According to DFT-r2SCAN, MgO$_{2}$Zn (Pna2$_{1}$, No. 33) has a hull distance of 52 meV atom⁻¹, an atomization energy per atom of 4.47 eV per atom and a ρ of 4.28 g/cm3.
According to r2SCAN+rVV10, Bi4O4ICl3 (P4mm) has a hull distance of 7 meV atom⁻¹, an atomization energy per atom of 3.64 eV per atom, a ρ of 7.82 g/cm3 and an E$_{form}$ (SOC) of -1.238 eV per atom.
According to r2SCAN+rVV10, Cs$_{4}$Pa$_{3}$PuS$_{12}$ (Im$\bar{3}$m, No. 229) has a hull distance of 42 meV atom⁻¹, an atomization energy per atom of 4.96 eV per atom and a ρ of 5.32 g/cm3.
At the DFT-r2SCAN level, AsPRh (P2$_{1}$/c, No. 14) shows a hull distance of 43 meV atom⁻¹, an atomization energy per atom of 4.51 eV per atom and a ρ of 7.12 g/cm3.
At the r2SCAN+rVV10 level, Ga$_{2}$P$_{2}$Rb$_{2}$S$_{9}$ (Pmn2$_{1}$, No. 31) shows a hull distance of 0.0 meV atom⁻¹, an atomization energy per atom of 3.67 eV per atom and a ρ of 2.72 g/cm3.
According to r2SCAN+rVV10, AsGaSe$_{5}$Sr$_{2}$ (Cmc2$_{1}$, No. 36) has a hull distance of 16 meV atom⁻¹, an atomization energy per atom of 3.91 eV per atom and a ρ of 5.15 g/cm3.
According to r2SCAN+U, AgF$_{6}$FeK$_{2}$ (Fm$\bar{3}$m, No. 225) has a hull distance of 19 meV atom⁻¹ and a ρ of 3.75 g/cm3.
At the DFT-r2SCAN level, NNaOTh (R$\bar{3}$m, No. 166) shows a hull distance of 81 meV atom⁻¹, an atomization energy per atom of 5.75 eV per atom, a ρ of 7.69 g/cm3 and an E$_{form}$ (SOC) of -2.090 eV per atom.